Simulation summary

Q: What does r²SCAN+U give for CuMoF4 (I4_1md)?
A: The crystal density is 4.75 g/cm³ and the decomposition energy (negative if stable) is 149 meV per atom.

Q: What does r²SCANh give for LuBO3 (Cmc21)?
A: The theoretical bandgap energy is 4.39 eV.

Task: estimate the r2SCAN result for SmTcPO (P4/nmm) (remark: 4f levels left out).
Answer: theoretical bandgap energy 0.00 eV

Q: What does r2SCAN give for zinc metagermanate ilmenite?
A: The largest principal effective mass of holes is 4.61 m0, the splitting between the top two valence bands at the VBM is 0.33 eV, the minimum energy separation to the next conduction band for states near the CBM is 3.65 eV, the minimum VB1–VB2 splitting over states near the VBM is 0.00 eV, the energy separation between the CBM and the opposite-spin conduction band edge is 0.00 eV and the magnitude of the exchange splitting of the valence band edge is 0.00 eV.

Task: estimate the r2SCAN result for MgRu5Sn4 (R-3m).
Answer: volume per atom 16.1 Å3/atom

Task: estimate the HSE06 result for K5V3F20 (C2/m).
Answer: theoretical bandgap energy 3.21 eV

Task: estimate the r2SCAN result for NbRuSi (F-43m).
Answer: stiffness matrix element C44 68.47 GPa, intraband plasma frequency ωp (isotropic average) 4.803 eV, product of resistivity and electron mean free path, averaged over directions 7.870 10⁻¹⁶ Ω m², VRH Poisson's ratio 0.369, longitudinal wave velocity of the polycrystalline aggregate 6.106 km s⁻¹ and polycrystalline transverse sound velocity 2.778 km s⁻¹

Task: estimate the PBE result for LiAg3Cl4 (P-43m) (remark: doubtful).
Answer: reciprocal of the direction-averaged inverse hole effective mass 1.475 m0

Q: What does r2SCAN give for the (010) surface of Ta2O5 (Cmmm) (19.5 Å film)?
A: The E_vac − E_VBM is 5.87 eV.

Task: estimate the r²SCAN+U result for Cs3VCl2F4 (P4/mmm).
Answer: crystal density 4.17 g/cm³ and decomposition energy (negative if stable) 9 meV per atom

Q: What does GLLB-SC give for CdZn2S3 (I-4m2)?
A: The me* is 0.19 m0.

Q: What does r2SCAN give for LiPt2O3 (R-3m)?
A: The crystal density is 8.87 g/cm³ and the cohesive energy of the solid is 4.37 eV per atom.

Q: What does PBEsol give for Sn5SiC6 (P31m)?
A: The static dielectric constant κ is 13.2.

Q: What does r2SCAN give for Na2H(OH) (Cm)?
A: The magnetic moment per atom is 0.00 μB/atom.

Q: What does r²SCAN+rVV10 give for Na2BaAg2Se3 (P-4m2)?
A: The crystal density is 5.38 g/cm³, the decomposition energy (negative if stable) is 91 meV per atom and the cohesive energy of the solid is 3.42 eV per atom.

Q: What does r2SCAN give for LiLuSi (P-62m)?
A: The magnetic moment per atom is 0.00 μB/atom.